Calculated properties

K6TeCl4 (Cmcm) was studied in r2SCAN+rVV10, where its number of 3p electrons per chlorine atom in filled states equals 5.8 and its band center ε_3p − E<sub>VBM</sub> of occupied Cl states equals -3.81 eV. monoclinic Ca<sub>3</sub>Pu<sub>2</sub>MoN<sub>6</sub> (C2/m, No. 12) was studied in r2SCAN, where its calculated band gap with SOC equals 0.00 eV. Mg on Y's site in NaYRuH6 (F-43m) was studied in HSE06, where its (+3/+2) charge transition level above the VBM equals 0.17 eV, its (+3/+2) charge transition level below the CBM equals 3.78 eV, its (+2/+1) charge transition level above the VBM equals 0.61 eV, its (+2/+1) charge transition level below the CBM equals 3.34 eV, its (+1/-1) charge transition level above the VBM equals 1.37 eV and its (+1/-1) charge transition level below the CBM equals 2.58 eV. Within PBEsol, orthorhombic Ca<sub>2</sub>BiInS<sub>5</sub> (Cmc2<sub>1</sub>, No. 36) is found to have a heat of formation of -1.21 eV per atom. Within r2SCAN, m-zirconia is found to have an electron polaron coupling constant α of 3.01, a stabilisation energy of the electron polaron of 261 meV and a m*<sub>pol</sub> (electron) of 4.9 m_0. Within r2SCAN, cristobalite-type boron phosphate (I-4, No. 82) is found to have a B-projected mean phonon frequency of 842 1/cm, a P-projected mean phonon frequency of 671 1/cm and an O-projected mean phonon frequency of 597 1/cm. monoclinic CrSnF<sub>4</sub> (C2/c, No. 15) was studied in r2SCAN+U, where its Pugh's ratio B/G equals 1.93, its longitudinal sound velocity equals 3.40 km s⁻¹, its sound velocity v<sub>T</sub> (shear mode) equals 1.88 km s⁻¹, its average sound velocity equals 2.09 km s⁻¹, its Debye temperature (Θ<sub>D</sub>) equals 256 K and its κ<sub>min</sub> equals 0.67 W m-1 K-1. triclinic V<sub>4</sub>O<sub>3</sub>F<sub>9</sub> (P1, No. 1) was studied in r2SCAN+U shifted to the HSE06 gap, where its calculated absorption onset relative to the band gap equals 0.16 eV, its direct absorption onset at α = 10 μm⁻¹ equals 2.92 eV, its direct absorption coefficient at 589 nm equals 0.00 per μm and its ideal solar conversion efficiency of a 0.5 micron thick PV cell without phonon-assisted absorption equals 7.2 %. Within r2SCAN shifted to the HSE06 gap, Li6MoN4 (P42/nmc) is found to have a refractive index in the long-wavelength limit of 2.27, an optical permittivity ε<sub>opt</sub> of 5.13, a real refractive index (589 nm) of 2.36, a long-wavelength Δn of 0.171, a Δn(589 nm) of 0.196 and a ν<sub>d</sub> of 17. Electrons in the conduction band of LiNbO3-type PbZnO<sub>3</sub> was studied in HSE06 + spin-orbit coupling, where its peak relaxation-time-normalized power factor at room temperature equals 1.8 ×10¹⁰ W/(m K² s), its peak relaxation-time-normalized power factor at 600 K equals 4.9 ×10¹⁰ W/(m K² s) and its peak relaxation-time-normalized power factor at 900 K equals 8.9 ×10¹⁰ W/(m K² s). Within r2SCAN, a neutral O vacancy in Lu2O3 (Ia-3) (O-rich) is found to have an unrelaxed formation energy E<sub>f</sub> of 7.06 eV and a variation of the total magnetic moment of 0.0 Bohr magnetons. Within r2SCAN+rVV10, monoclinic PtTeS (C2/m, No. 12) is found to have a wavelength of the reflectance dip of 690 nm and a reflectance at the dip of 50 %. Within r2SCAN+U, monoclinic K<sub>4</sub>AgPu<sub>3</sub>O<sub>12</sub> (C2/m, No. 12) is found to have an onset of opposite-spin states below the top of the valence band of 0.01 eV and a width of the fully spin-polarized energy window above the CBM of 0.39 eV. Cl<sub>Ge</sub> in cubic antiperovskite Ca<sub>3</sub>GeO (Pm-3m, No. 221) (1-in-8 replacement) was studied in r2SCAN+rVV10 (remark: doubtful: the k-mesh, or the interpolation on it, may be too coarse), where its substitution energy equals 1.04 eV. tetragonal Sc<sub>5</sub>Mg<sub>2</sub>Ni<sub>2</sub>Cu (P4/mbm, No. 127) was studied in r2SCAN, where its Sc–Ni nearest-neighbor distance equals 2.56 Å, its Sc–Cu nearest-neighbor distance equals 2.83 Å and its Mg–Ni nearest-neighbor distance equals 2.98 Å. orthorhombic Sc<sub>3</sub>MoC<sub>3</sub> (Cmcm, No. 63) was studied in r2SCAN, where its electric field gradient V<sub>zz</sub> at Mo equals -26.6 ×10²¹ V/m², its η<sub>Q</sub>(Mo) equals 0.71, its absolute value of the nuclear quadrupole coupling constant of molybdenum equals 14.2 MHz and its highest pure quadrupole resonance frequency of molybdenum equals 3.93 MHz. cubic CuS (copper(II) sulfide) (F-43m, No. 216) was studied in r2SCAN, where its a equals 5.165 Å, its ρ equals 4.609 g/cm^3 and its mean NN distance equals 2.236 Å. In the lab, CuS (covellite, P63/mmc) shows a density of 4.8 g/cm³. In the lab, CuS (zincblende, F-43m) shows a = 5.387 Å (film, electron diffraction). Within r2SCAN + spin-orbit coupling, electrons in the conduction band of tetragonal SrAl<sub>4</sub>Sb<sub>2</sub>O<sub>12</sub> (I4/m, No. 87) is found to have a peak relaxation-time-normalized power factor at room temperature of 2.7 ×10¹⁰ W/(m K² s), a peak relaxation-time-normalized power factor at 600 K of 7.4 ×10¹⁰ W/(m K² s) and a peak relaxation-time-normalized power factor at 900 K of 13 ×10¹⁰ W/(m K² s). RbNaInF5 (C2/c) was studied in r2SCAN, where its hull distance equals 43 meV/atom, its E<sub>coh</sub> per atom equals 4.01 eV per atom and its ρ equals 3.70 g/cm^3. Electrons in the conduction band of trigonal Ba<sub>10</sub>(PO<sub>4</sub>)<sub>6</sub>S (P-3, No. 147) was studied in HSE06 + spin-orbit coupling, where its S (600 K, doping 1e+18 cm⁻³) equals -621 μV/K, its S (600 K, doping 1e+19 cm⁻³) equals -423 μV/K, its S (600 K, doping 1e+20 cm⁻³) equals -231 μV/K and its S (600 K, doping 1e+21 cm⁻³) equals -55 μV/K. the ZrC(100)/1L α-In<sub>2</sub>Se<sub>3</sub> (tetrahedral In down) junction was studied in r2SCAN+rVV10, where its unrelaxed work of adhesion equals 0.419 J/m^2, its interfacial spacing equals 3.16 Å, its contact work function equals 4.05 eV and its sheet-induced vacuum level shift equals 1.46 eV. Within r2SCAN shifted to the HSE06 gap, tetragonal CsK<sub>2</sub>NbO<sub>4</sub> (I-42m, No. 121) is found to have a refractive index in the long-wavelength limit of 1.70, an optical permittivity ε<sub>opt</sub> of 2.88, a real refractive index (589 nm) of 1.72, a long-wavelength Δn of 0.008, a Δn(589 nm) of 0.009 and a ν<sub>d</sub> of 41. Y3Ni4Zn7 (C2/m) was studied in r2SCAN, where its absorptive part of the interband relative permittivity at 3 eV equals 11 and its absorptive part of the interband relative permittivity at 5 eV equals 5.4. Within r2SCAN+U, orthorhombic Ni<sub>3</sub>CoF<sub>8</sub> (C222, No. 21) is found to have a number of 3d electrons per nickel atom in filled states of 8.1, a band center ε_3d − E<sub>VBM</sub> of occupied Ni states of -2.59 eV, a number of 3d electrons per cobalt atom in filled states of 7.1, a band center ε_3d − E<sub>VBM</sub> of occupied Co states of -2.06 eV, a number of 2p electrons per fluorine atom in filled states of 5.7 and a band center ε_2p − E<sub>VBM</sub> of occupied F states of -3.96 eV.